First-principles data

Q: What does HSE06 + spin-orbit coupling give for electrons in LiNbO3-type ZnSnO3 (R3c)?
A: The S at carrier concentration 1e+18 cm⁻³ and T = 600 K is -400 μV/K, the S at carrier concentration 1e+19 cm⁻³ and T = 600 K is -210 μV/K and the S at carrier concentration 1e+20 cm⁻³ and T = 600 K is -68 μV/K.

Q: What does r2SCAN+D3(BJ) give for 2H-tungsten disulphide (P63/mmc, No. 194)?
A: The cell length a is 3.169 Å, the lattice parameter c is 12.40 Å, the density ρ is 7.640 g/cm^3, the mean distance to the closest neighbouring atom is 2.405 Å, the min. W–1NN distance is 2.405 Å and the longest W–X distance (X = first-shell neighbor) is 2.405 Å.
In experiments on it, a = 3.158, c = 12.34 Å (single crystal, X-ray diffraction) and the density is 7.73 g/cm³.

Task: estimate the DFT-PBEsol result for Ga4AlP3Sb2 (Cm) (remark: doubtful).
Answer: directional harmonic mean hole mass ⟨1/mh*⟩⁻¹ 0.149 mₑ

Task: estimate the hybrid DFT (HSE06) result for orthorhombic Mg2Zn3S2Se3 (Imm2, No. 44) ((010) plane strained biaxially by +1%).
Answer: calculated smallest direct gap 2.868 eV, directional harmonic mean hole mass ⟨1/mh*⟩⁻¹ 0.503 mₑ, strain energy per atom 1.594 meV per atom and average in-plane stress (σxx + σyy)/2 (tensile > 0) 1.105 GPa

Q: What does r2SCAN shifted to the HSE06 gap give for orthorhombic Na2Sb(SO4)F3 (Cmce, No. 64)?
A: The long-wavelength index of refraction is 1.61, the optical permittivity ε_opt is 2.60, the n at 589 nm is 1.63, the optical anisotropy Δn in the long-wavelength limit is 0.081, the refractive-index anisotropy at 589 nm is 0.089 and the reciprocal dispersive power is 46.

Q: What does DFT (r2SCAN) give for La6Ge2VS14 (P3)?
A: The modulus of rigidity (G) is 33.7 GPa, the elastic modulus is 85.9 GPa, the Poisson coefficient is 0.28, the density ρ is 4.51 g/cm^3, the bulk modulus B is 63.7 GPa and the universal anisotropy index A^U is 0.13.

Q: What does r2SCAN+rVV10 shifted to the HSE06 gap give for NbOCl3 (P-421m)?
A: The direct optical absorption onset E_onset at 1 μm⁻¹ is 4.14 eV, the calculated absorption edge offset above Eg is 0.07 eV, the direct optical absorption onset E_onset at 10 μm⁻¹ is 4.19 eV, the optical absorption coefficient for vertical transitions at a wavelength of 589 nm is 0.00 per μm and the maximum theoretical PV efficiency for a 0.5-micrometer-thick absorber (direct absorption only) is 0.0 %.

Task: estimate the DFT (r2SCAN) result for orthorhombic ScPdZn (Cmcm, No. 63).
Answer: lightness (L*) 75, a* 7, colour coordinate b* 8 and CIE 1976 a,b chroma 11

Q: What does rVV10 give for the S_Te defect (site 1 of 4) in monoclinic In7GaTe4Se4 (Pm, No. 6) (1 in every 8 substituted)?
A: The ΔE_sub is -0.71 eV.

Q: What does DFT (r2SCAN) give for CeRu4Sb12 (Im-3)?
A: The Bader partial charge averaged over Ce sites is 1.56 e, the Bader partial charge averaged over Ru sites is -0.54 e and the Bader partial charge averaged over Sb sites is 0.05 e.

Q: What does DFT (r2SCAN) give for the (001) surface of CaBiTaO5 (P21)?
A: The surface formation energy is 0.67 J m-2.

Task: estimate the DFT (r2SCAN) result for monoclinic WSiO5 (C2/c, No. 15).
Answer: ΔE_hull 62 meV per atom, energy of cohesion 6.39 eV/atom, density ρ 5.51 g/cm^3 and ΔEf with SOC -2.546 eV/atom

Task: estimate the DFT (r2SCAN) result for orthorhombic AuAl (Pnma, No. 62).
Answer: minimum optical phonon frequency ω_min at the Γ point (imaginary modes negative) 44.39 1/cm

Q: What does DFT (r2SCAN) give for In2Ga2AlAs5 (I-4m2) (-0.8% biaxial strain in the (001) plane)?
A: The calculated smallest direct gap is 0.779 eV.

Task: estimate the HSE06, with a core hole result for orthorhombic La3BiO7 (Cmcm, No. 63).
Answer: HSE06 range of O 1s core-level binding energies over all sites 1.30 eV

Task: estimate the DFT (r2SCAN) result for orthorhombic Cs4Hg2PbSn (Amm2, No. 38).
Answer: b-axis hole mass mh,b 0.62 mₑ, effective mass of holes in the c direction 2.1 mₑ and hole effective mass along the a axis 2.3 mₑ

Q: What does r2SCAN+rVV10 give for trigonal LaCuTeSe (P3m1, No. 156)?
A: The density ρ is 6.08 g/cm^3, the signed distance to the hull of all other phases (positive above) is 103 meV per atom and the energy of cohesion is 4.69 eV/atom.

Task: estimate the DFT (r2SCAN) result for tetragonal Ba2PdRuO6 (I4/m, No. 87).
Answer: maximum spin moment within an atomic sphere 1.07 μ_B

Q: What does DFT (r2SCAN) give for AlGaSb2(001) contacted by OsO2?
A: The energy per unit interface area is -5.40 J m-2.

Q: What does hybrid DFT (HSE06) give for a random alloy of CdxMg1−xCN2 (x = 0.5) (R-3m, No. 166)?
A: The calculated bandgap energy is 4.03 eV.

Task: estimate the DFT (r2SCAN) result for rhombohedral SrCu2Al (R3m, No. 160).
Answer: N(EF) 0.43 per eV per atom

Task: estimate the r2SCAN+rVV10 result for Hf-La-Si-O glass (cation ratio Hf:La:Si = 59:30:11) (remark: a learned potential made the glass).
Answer: density ρ 7.546 g/cm^3, Young's modulus E 102.366 GPa, avg. CN of cations 6.240, average bond length 2.204 Å and formation energy E_f -3.680 eV/atom

Q: What does the study of a defect in DD-RSH-CAM (with r2SCAN+rVV10's lattice and size correction) give for the Ge_As defect in tetragonal AgGa2AsSe2 (I-4m2, No. 119)?
A: The DD-RSH-CAM acceptor ionisation energy of the defect, measured from the valence band edge is 0.32 eV and the depth of the deepest CTL from the closest band edge (DD-RSH-CAM functional) is 0.32 eV.

Task: estimate the r2SCAN with hybrid band edges result for amorphous BGaO3 on GaN (remark: a learned potential made the glass).
Answer: hole injection barrier 1.594 eV

Q: What does r2SCAN and r2SCAN+rVV10 give for CsNdCdTe3 (Cmcm)?
A: The frequency of the highest polar LO mode is 168 1/cm.

Task: estimate the vdW-DF-cx result for trigonal Ti3TaAl2C2 (P3m1, No. 156).
Answer: volume per atom 13.8 Å³ per atom

Task: estimate the r2SCAN+rVV10 result for monoclinic SrBiAuSe3 (P21/m, No. 11).
Answer: imaginary part of the dielectric constant due to interband transitions at 0.5 eV 27, imaginary part of the dielectric constant due to interband transitions at 0.75 eV 4.8, imaginary part of the dielectric constant due to interband transitions at 1 eV 2.3, imaginary part of the dielectric constant due to interband transitions at 1.25 eV 2.2, imaginary part of the dielectric constant due to interband transitions at 1.5 eV 3.2 and imaginary part of the dielectric constant due to interband transitions at 2 eV 4.4

Task: estimate the HSE12 result for tetragonal VRhPd6 (P4/mmm, No. 123).
Answer: calculated bandgap energy 0.00 eV

Task: estimate the DFT (r2SCAN) result for orthorhombic Y2PtSi (Amm2, No. 38).
Answer: absorption cross section per unit volume of a small sphere in water from 400 to 700 nm 20 μm²/μm³ and absorption cross section per unit volume of a small sphere in water from 700 to 1350 nm 5.6 μm²/μm³

Q: What does DFT (r2SCAN) give for monoclinic KNiRhS3 (P21/m, No. 11)?
A: The electron m* (∥ b) is 4.2 mₑ, the me* (13° from [101]) is 14 mₑ and the me* (6° from [10−1]) is 39 mₑ.

Task: estimate the r2SCAN+U result for CaTi2O4 (Pnma).
Answer: electron occupation of the 3d subshell per titanium atom 2.2, occupied Ti 3d band center relative to the valence band maximum -3.47 eV, electron occupation of the 2p subshell per oxygen atom 5.1 and occupied O 2p band center relative to the valence band maximum -4.95 eV

Q: What does r2SCAN shifted to the HSE06 gap give for Na2AlSi3O8(OH) (P-1)?
A: The long-wavelength index of refraction is 1.51, the optical permittivity ε_opt is 2.28, the n at 589 nm is 1.52, the optical anisotropy Δn in the long-wavelength limit is 0.028, the refractive-index anisotropy at 589 nm is 0.029 and the reciprocal dispersive power is 78.
Experiment gives it a refractive index of 1.508 (ussingite, at 589 nm, biaxial crystal) and a size of the birefringence of 0.039 (ussingite, single crystal, at 589 nm).